Simulation summary

## TaVCo3Cu [R3m, No. 160]
DFT-PBEsol results
cell volume (hexagonal axes, Z = 3): 213.9 Å³

## Pd2Au3In2 [C2/m, No. 12]
DFT-r2SCAN results
cell volume (Z = 2): 246.4 Å³

## Ce3Pd6Sb5 [Pmmn, No. 59]
DFT-r2SCAN results
cell volume (Z = 2): 615.4 Å³

## Ir2NiGa [P4/mmm, No. 123]
OFR2 results
cell volume (Z = 1): 51.76 Å³
volume per atom: 12.94 Å³

## IrAuIn2 [Pmmm, No. 47]
DFT-r2SCAN results
cell volume (4 atoms): 73.04 Å³

## W [Pm-3n]
DFT (LDA) results
cell volume (8 atoms): 125.2 Å³
volume per atom: 15.66 Å³

## Yb3LuMg3Al [R-3m]
DFT-r2SCAN results
cell volume (hexagonal axes, 24 atoms): 630.7 Å³
volume per atom: 26.28 Å³

## Ni4BeAl2Si3 [P3m1, No. 156]
DFT-PBEsol results
cell volume: 121.0 Å³
number of formula units Z: 1
volume per atom: 12.10 Å³

## Ag16Zn8MoSi7O32 [P1, No. 1]
r²SCANh results
cell volume: 850.6 Å³
number of formula units Z: 1
volume per atom: 13.29 Å³

## KSrCO3F [P-6m2, No. 187]
DFT-r2SCAN results
cell volume (Z = 1): 112.3 Å³
volume per atom: 16.04 Å³

## LiO [Pnma, No. 62]
r²SCAN+rVV10 results
cell volume: 127.3 Å³
number of atoms in the cell: 16

## BaAgAs [P63/mmc, No. 194]
HSEsol results
cell volume (Z = 2): 161.0 Å³

## WMo9 [P4/mmm, No. 123]
EAM (force field) results
cell volume: 156.8 Å³
number of formula units Z: 1

## Fe2PtPdNi4 [P4/mmm, No. 123]
DFT (LDA) results
cell volume: 92.04 Å³
number of atoms in the cell: 8

## Ti4ZnGa5 [P4/m, No. 83]
DFT-r2SCAN results
cell volume (Z = 1): 153.3 Å³
volume per atom: 15.33 Å³

## CaF2 [Fm-3m, No. 225]
DFT-PBEsol results
cell volume: 159.8 Å³
number of atoms in the cell: 12